Compound, Symmetry, Theory, Result
tetragonal Pd₆AuGe, P4/mmm, r²SCAN, reflectance (450 nm) 56 %; reflectance (550 nm) 59 %; reflectance (633 nm) 61 %; reflectance (650 nm) 61 %
trigonal CsCuIF, P3m1, r2SCAN+rVV10 shifted to the HSE06 gap, onset of direct absorption at 1 per μm 3.03 eV; calculated onset above band gap 0.01 eV; onset of direct absorption at 10 per μm 4.58 eV; direct absorption at 589 nm 0.00 per μm; efficiency of an ideal solar cell 0.5 μm thick by direct absorption 4.2 %